| crystal | symmetry | functional | distance to the next valence band [eV] |
|---|---|---|---|
| triclinic C16H10Br2F4N6O2 | P-1 | r2SCAN+rVV10 | 0.01 |
| Cs2CdP2O7 | Pnma | DFT (r2SCAN) | 0.00 |
| LiAgTc2O8 | P-3m1 | DFT (r2SCAN) | 0.00 |
| monoclinic RbCuTiSeS2 | P2_1/m | DFT (r2SCAN) | 0.09 |
| orthorhombic Sr2ZnF6 | Cmce | DFT (r2SCAN) | 0.00 |
| hexagonal WTeSe | P-6m2 | r2SCAN+rVV10 | 0.68 |
| monoclinic Na2ZnCl2F2 | C2/m | DFT (r2SCAN) | 0.22 |
| tetragonal PbAcO2Br | I4mm | r2SCAN+rVV10 | 0.82 |
| monoclinic TlInCr2O8 | C2/m | DFT (r2SCAN) | 0.16 |
| tetragonal AcBi2O4At | P4/mmm | DFT (r2SCAN) | 0.67 |
| monoclinic KHgAuSe2 | P2/c | r2SCAN+rVV10 | 0.66 |
| CaLa2PtO6 | P21/c | DFT (r2SCAN) | 0.00 |
| monoclinic Sr3As2F | C2/c | r2SCAN+rVV10 | 0.00 |
| orthorhombic AgAlTeS | I2_12_12_1 | r2SCAN+rVV10 | 0.71 |
| triclinic cadmium pyrophosphate (Cd2P2O7) | P-1 | DFT (r2SCAN) | 0.05 |
| monoclinic Bi2ZnSnO6 | P2_1/c | DFT (r2SCAN) | 0.00 |
| tetragonal MgSnMoO6 | P4_2nm | DFT (r2SCAN) | 0.26 |
| rhombohedral Rb4La3BiS8 | R-3m | r2SCAN+rVV10 | 0.22 |
| orthorhombic C3H10Cl2N2Pd | Pbcm | r2SCAN+rVV10 | 0.00 |
| IrSbSe | Pca21 | DFT (r2SCAN) | 0.08 |
| orthorhombic Cs5BiO4F2 | Amm2 | r2SCAN+rVV10 | 0.02 |
| monoclinic barium hexaselenohypodiphosphate (Ba2P2Se6) | P2_1/c | r2SCAN+rVV10 | 0.00 |
| orthorhombic BaSrLaNbO6 | P222 | DFT (r2SCAN) | 0.00 |
| trigonal YScTeO6 | P-31c | DFT (r2SCAN) | 0.00 |
| rhombohedral magnesium phosphide (Mg3P2) | R-3c | DFT (r2SCAN) | 0.42 |
| trigonal PbBiO2F | P3m1 | r2SCAN+rVV10 | 1.46 |
| tetragonal Fr2SeI4 | I4/mmm | r2SCAN+rVV10 | 0.25 |
| Ga4SnTe7 | Pc | r2SCAN+rVV10 | 0.00 |
| monoclinic Rb2LiBO3 | C2 | DFT (r2SCAN) | 0.01 |
| HfTiO4 | I41md | DFT (r2SCAN) | 0.42 |
| triclinic C8H8N2S | P-1 | r2SCAN+rVV10 | 0.01 |
| orthorhombic ThTeS | Pnma | r2SCAN+rVV10 | 0.18 |